DFT results

Task: estimate the r²SCAN result for tetragonal GaOsO4 [I4_1md].
Answer: interband ε2 (0.5 eV) 0.95, interband ε2 (0.75 eV) 0.70, interband ε2 (1 eV) 1.5, interband ε2 (1.25 eV) 4.0, interband ε2 (1.5 eV) 6.7 and interband ε2 (2 eV) 12

Task: estimate the r²SCAN result for monoclinic Ta4C3 [C2/m].
Answer: interband ε2 (0.5 eV) 50, interband ε2 (0.75 eV) 44, interband ε2 (1 eV) 29, interband ε2 (1.25 eV) 26, interband ε2 (1.5 eV) 23 and interband ε2 (2 eV) 22

Q: What does r²SCAN give for tetragonal Ta3Ir4Al [P4/mmm]?
A: The interband ε2 (0.5 eV) is 29, the interband ε2 (0.75 eV) is 21, the interband ε2 (1 eV) is 15, the interband ε2 (1.25 eV) is 7.1, the interband ε2 (1.5 eV) is 7.8 and the interband ε2 (2 eV) is 15.

Task: estimate the r²SCAN result for orthorhombic NiPd3Ga2 [Ibam].
Answer: interband ε2 (0.5 eV) 45, interband ε2 (0.75 eV) 21, interband ε2 (1 eV) 16, interband ε2 (1.25 eV) 13, interband ε2 (1.5 eV) 13 and interband ε2 (2 eV) 17

Task: estimate the r²SCAN result for rhombohedral Zr2CSe [R-3m].
Answer: interband ε2 (0.5 eV) 48, interband ε2 (0.75 eV) 50, interband ε2 (1 eV) 35, interband ε2 (1.25 eV) 14, interband ε2 (1.5 eV) 9.0 and interband ε2 (2 eV) 6.3

Q: What does r²SCAN give for monoclinic Pd2Pt3In2 [C2/m]?
A: The interband ε2 (0.5 eV) is 69, the interband ε2 (0.75 eV) is 37, the interband ε2 (1 eV) is 29, the interband ε2 (1.25 eV) is 25, the interband ε2 (1.5 eV) is 22 and the interband ε2 (2 eV) is 16.

Q: What does r²SCAN give for Pd3Au3Zn2 [P-62m]?
A: The interband ε2 (3 eV) is 9.9 and the interband ε2 (5 eV) is 4.8.

Q: What does r²SCAN give for hexagonal Nb5CuSn3 [P6_3/mcm]?
A: The interband ε2 (3 eV) is 15 and the interband ε2 (5 eV) is 10.

Q: What does r²SCAN give for Mg5AuZn4 [P4/mmm]?
A: The interband ε2 (3 eV) is 5.9 and the interband ε2 (5 eV) is 1.6.

Q: What does r²SCAN give for CaPd [Cmcm]?
A: The interband ε2 (0.5 eV) is 33, the interband ε2 (0.75 eV) is 38, the interband ε2 (1 eV) is 35, the interband ε2 (1.25 eV) is 28, the interband ε2 (1.5 eV) is 24 and the interband ε2 (2 eV) is 11.

Q: What does r²SCAN give for tetragonal Mn2Sb [P4/nmm]?
A: The interband ε2 (0.5 eV) is 14, the interband ε2 (0.75 eV) is 15, the interband ε2 (1 eV) is 18, the interband ε2 (1.25 eV) is 18, the interband ε2 (1.5 eV) is 24 and the interband ε2 (2 eV) is 17.

Q: What does r²SCAN give for monoclinic MgAu3Zn [P2_1/m]?
A: The interband ε2 (3 eV) is 6.8 and the interband ε2 (5 eV) is 4.5.

Q: What does r²SCAN give for rhombohedral Ti2Pd3Au3 [R32]?
A: The interband ε2 (3 eV) is 23 and the interband ε2 (5 eV) is 7.2.

Task: estimate the r²SCAN+rVV10 result for hexagonal Pr2Co2I [P6_3/mmc].
Answer: interband ε2 (0.5 eV) 39, interband ε2 (0.75 eV) 17, interband ε2 (1 eV) 13, interband ε2 (1.25 eV) 16, interband ε2 (1.5 eV) 18 and interband ε2 (2 eV) 18

Task: estimate the r²SCAN result for Sc4Mg [I4/m].
Answer: interband ε2 (0.5 eV) 68, interband ε2 (0.75 eV) 44, interband ε2 (1 eV) 30, interband ε2 (1.25 eV) 24, interband ε2 (1.5 eV) 18 and interband ε2 (2 eV) 12

Task: estimate the r²SCAN result for tetragonal Zn2GaAl9 [P4/mmm].
Answer: interband ε2 (3 eV) 7.7 and interband ε2 (5 eV) 1.3

Q: What does r²SCAN+rVV10 give for monoclinic Y6BiSe5 [C2/m]?
A: The interband ε2 (0.5 eV) is 47, the interband ε2 (0.75 eV) is 37, the interband ε2 (1 eV) is 16, the interband ε2 (1.25 eV) is 7.7, the interband ε2 (1.5 eV) is 4.9 and the interband ε2 (2 eV) is 2.9.

Q: What does r²SCAN give for tetragonal LaRhPdAs2 [P4/nmm]?
A: The interband ε2 (3 eV) is 11 and the interband ε2 (5 eV) is 8.2.

Q: What does r²SCAN+rVV10 give for rhombohedral PtRhTe2 [R3m]?
A: The interband ε2 (0.5 eV) is 51, the interband ε2 (0.75 eV) is 34, the interband ε2 (1 eV) is 33, the interband ε2 (1.25 eV) is 28, the interband ε2 (1.5 eV) is 21 and the interband ε2 (2 eV) is 18.

Task: estimate the r²SCAN result for orthorhombic NbAu [Cmme].
Answer: interband ε2 (0.5 eV) 47, interband ε2 (0.75 eV) 38, interband ε2 (1 eV) 35, interband ε2 (1.25 eV) 36, interband ε2 (1.5 eV) 30 and interband ε2 (2 eV) 21

Task: estimate the r²SCAN result for cubic FeP3 [Im-3].
Answer: interband ε2 (3 eV) 15 and interband ε2 (5 eV) 16

Q: What does r²SCAN+U give for cubic Ho2Fe2O7 [Fd-3m]?
A: The interband ε2 (0.5 eV) is 5.7, the interband ε2 (0.75 eV) is 11, the interband ε2 (1 eV) is 8.7, the interband ε2 (1.25 eV) is 7.6, the interband ε2 (1.5 eV) is 3.5 and the interband ε2 (2 eV) is 2.3.

Q: What does r²SCAN give for orthorhombic Rh3BiTe [Pmc2_1]?
A: The interband ε2 (3 eV) is 13 and the interband ε2 (5 eV) is 7.4.

Q: What does r²SCAN give for rhombohedral BaCa2Ag2Sn2 [R-3m]?
A: The interband ε2 (3 eV) is 11 and the interband ε2 (5 eV) is 4.4.